| formula | theory | remark | real part of the refractive index at 633 nm |
|---|---|---|---|
| amorphous IGTO (In:Sn:Ga = 51:36:13) | r²SCAN with HSE06's shift | a learned potential made the glass | 2.075 |